Simulation summary

Within r²SCAN+U, LuWO4 (space group P2/c) is found to have an isochoric heat capacity (50 K) of 20.4 J/(mol K), an isochoric heat capacity (100 K) of 50.4 J/(mol K), an isochoric heat capacity (200 K) of 91.8 J/(mol K), an isochoric heat capacity (298 K) of 114.0 J/(mol K), an isochoric heat capacity (600 K) of 138.0 J/(mol K) and an isochoric heat capacity (1000 K) of 145.2 J/(mol K).
Within r²SCAN, Cr3Si-type Nb3Rh is found to have an isochoric heat capacity (50 K) of 25.2 J/(mol K), an isochoric heat capacity (100 K) of 64.0 J/(mol K), an isochoric heat capacity (200 K) of 88.0 J/(mol K), an isochoric heat capacity (298 K) of 94.4 J/(mol K), an isochoric heat capacity (600 K) of 98.4 J/(mol K) and an isochoric heat capacity (1000 K) of 99.2 J/(mol K).